## intermetallic LaCuZn2Al (No. 44)
r2SCAN results
interband imaginary permittivity ε″ at 0.5 eV: 69
interband imaginary permittivity ε″ at 0.75 eV: 57
interband imaginary permittivity ε″ at 1 eV: 35
interband imaginary permittivity ε″ at 1.25 eV: 20
interband imaginary permittivity ε″ at 1.5 eV: 14
interband imaginary permittivity ε″ at 2 eV: 16

## MgNa2SiO4 (No. 7)
r2SCAN results
incompressibility: 80 GPa

## a-Ti-Pb-O (cation ratio Ti:Pb = 59:41)
r²SCAN+rVV10 results
remark: a learned potential made the glass
specific heat capacity in the harmonic approximation at 100 K: 0.172 kJ/(kg K)
specific heat capacity in the harmonic approximation at 150 K: 0.242 kJ/(kg K)
specific heat capacity in the harmonic approximation at 200 K: 0.296 kJ/(kg K)
specific heat capacity in the harmonic approximation at 250 K: 0.335 kJ/(kg K)
specific heat capacity in the harmonic approximation at 300 K: 0.363 kJ/(kg K)
specific heat capacity in the harmonic approximation at 400 K: 0.400 kJ/(kg K)

## strontium cadmium manganese fluoride SrCdMn2F8 (No. 65)
r²SCAN+U shifted to the HSE06 gap results
long-wavelength index of refraction: 1.48
ε_∞: 2.20
refractive index at a wavelength of 589 nm: 1.49
long-wavelength refractive-index anisotropy: 0.024
Δn at 589 nm: 0.024
V-number: 65

## AlSiCN (No. 156), carriers: electrons
PBEsol, with HSE06's band energies results
acoustic-phonon resistivity share ρ_ac/ρ for electrons (nearest 5%): 40 %
conduction-band density-of-states mass from the HSE06 band structure: 0.76 m0

## scandium gallium oxide Sc3GaO (No. 194)
r2SCAN results
interband imaginary permittivity ε″ at 3 eV: 11
interband imaginary permittivity ε″ at 5 eV: 8.9

## Y5Ge3 on top of InP(001)
r²SCAN with HSE06 band edges results
remark: this method failed its lab check
E_c − E_F at the interface: 0.20 eV
E_F − E_v at the interface: 1.14 eV

## cesium lithium selenide CsLiSe (No. 131)
HSE06 results
frequency of the lowest Γ-point optical mode (negative values denote imaginary frequencies): -149.6 cm⁻¹

## lanthanum neptunium sulfide La5Np2S12 (No. 12)
r²SCAN+rVV10 results
ΔE_f: -2.18 eV per atom

## strontium calcium antimonide SrCaSb (No. 139), (100) facet, thickness t = 9.7 Å
MACE-MPA-0 (machine-learned potential) results
surface energy per unit area: 0.52 J m-2

## GaIn3N3Sb (No. 156)
LAK results
D(E) averaged from about 0.2 eV below to about 0.2 eV above E_F: 0.172 states/eV per atom

## rubidium copper tantalum selenide Rb2CuTaSe4 (No. 70), (010) facet, thickness t = 6.9 Å
r2SCAN results
CBM depth below vacuum: 2.29 eV

## Bi3PSe3 (P21/m)
HSE06 results
calculated minimum direct energy gap: 0.86 eV
calculated band gap with SOC: 0.21 eV
calculated E_g^dir (with SOC): 0.21 eV

## intermetallic MgIr5Ga4 (No. 123)
r2SCAN results
unscreened intraband plasma energy: 5.06 eV
lowest principal unscreened plasma frequency: 4.59 eV
lowest plasmon energy ħω_pl: 19.85 eV
solar absorptance at zero transmittance: 46 %
light transmittance τ_v of a 10 nm layer: 29 %
bandwidth of hyperbolic dispersion: 0.00 eV

## ordered AlSb0.5As0.5 (No. 115), O_Sb
r²SCAN+rVV10 with HSE06 band edges results
number of unpaired spins in charge state +1: 0.00
number of unpaired spins in charge state 0: 1
number of unpaired spins in charge state -1: 0.00

## double perovskite InBa2SbO6, La_Ba
r²SCAN with HSE06 band edges results
remark: further charges may be stable
(+1/0) thermodynamic transition level above the valence band edge: 2.61 eV
(+1/0) thermodynamic transition level below the conduction band edge: 0.01 eV

## half-Heusler BiCuMg, (100) facet, terminated by half a plane of Cu, with MgBi beneath
r2SCAN results
surface energy per unit area: 0.75 J m-2

## lanthanum platinum germanide La2Pt2Ge (No. 71)
r2SCAN results
5d-projected electron count per La site in the occupied bands: 2.1
E_F-referenced center of mass of the occupied La 5d partial DOS: -2.91 eV
4f-projected electron count per La site in the occupied bands: 0.2
E_F-referenced center of mass of the occupied La 4f partial DOS: -2.30 eV
5d-projected electron count per Pt site in the occupied bands: 8.9
E_F-referenced center of mass of the occupied Pt 5d partial DOS: -3.72 eV

## cesium chromium tin bromide CsCrSn2Br8 (No. 2)
r²SCAN+U+rVV10 results
conduction-band density-of-states effective mass: 6.1 m0
conduction-band effective DOS at 300 K: 3.8e+20 per cm³
energy separation to the next conduction band of the same spin: 0.09 eV
hole mass: 2.3 m0
hole DOS effective mass: 3.7 m0
effective density of states in the valence band at 300 K: 1.8e+20 per cm³

## ZrBaSb2O6 (No. 164), (10-10) facet
r2SCAN results
E_vac − E_VBM: 5.21 eV

## triclinic V2CoO6, (010) facet, terminated by O (out of 3 O), with 2 O (out of 3 O) and V beneath, from the bulk band edges
r²SCAN+U results
CBM depth below vacuum: 5.59 eV

## sodium barium iridium hydride NaBaIrH6 (No. 216), CB electrons
r²SCAN + spin-orbit coupling results
largest ratio of power factor to scattering time at 300 K: 10 ×10¹⁰ W/(m K² s)
largest ratio of power factor to scattering time at 600 K: 27 ×10¹⁰ W/(m K² s)
largest ratio of power factor to scattering time at 900 K: 47 ×10¹⁰ W/(m K² s)

## film of chalcopyrite MgGeP2(001) on cubic AlAs(100), coincidence cell 2
r²SCAN+rVV10 results
closest approach of atoms across the junction: 2.37 angstrom

## Fm-3m LuS(100) on Pm-3m SrTiO3(100)
r²SCAN+rVV10 results
remark: this method failed a lab check: work of separation
work of separation: 3.02 J m-2

## intermetallic Co6AgCu7 (No. 38), Al_Co (site 6 of 6), 16.7% Al doping
PBEsol results
D(E) averaged from about 0.4 eV below to about 0.4 eV above E_F: 0.823 states/eV per atom
spin polarisation of the electronic states near the Fermi level: -49.37 %
M_tot per cell: 6.669 μB
largest local spin magnetic moment μ_spin: 1.552 μB

## TaSi3C4 (P3m1), Mo substituting for Si (site 2 of 3), 1 in 12
r2SCAN results
remark: doubtful: it includes the strain energy of another functional's geometry
ΔE_sub: 2.30 eV

## Mo3SeF24 (No. 225)
r²SCAN+D3 results
ΔE_f: -2.44 eV per atom

## tantalum molybdenum oxide Ta2Mo2O11 (No. 166), (0001) facet, O-terminated, with Mo beneath, from the bulk band edges
HSE06 results
CBM depth below vacuum: 5.70 eV

## titanium vanadium oxide TiV3O9 (No. 9)
r²SCAN+U results
d_NN(V–O): 1.68 angstrom
d_NN(Ti–O): 1.92 angstrom

## yttrium indium telluride Y3InTe6 (No. 36)
HSE06 results
calculated minimum direct energy gap: 1.58 eV
calculated band gap with SOC: 1.23 eV
calculated E_g^dir (with SOC): 1.42 eV

## thallium iron selenide TlFe2Se2 (No. 63), (010) facet, Tl-terminated, with Se beneath
r2SCAN results
direction-averaged surface stress (tensile positive): 0.0 N/m

## ordered Hf0.25Ti0.75O2 (No. 2), positive charge carriers (holes)
HSE06 + spin-orbit coupling results
600 K Seebeck coefficient when doped to 1e+18 carriers per cubic centimeter: 752 uV/K
600 K Seebeck coefficient when doped to 1e+19 carriers per cubic centimeter: 554 uV/K
600 K Seebeck coefficient when doped to 1e+20 carriers per cubic centimeter: 358 uV/K
600 K Seebeck coefficient when doped to 1e+21 carriers per cubic centimeter: 172 uV/K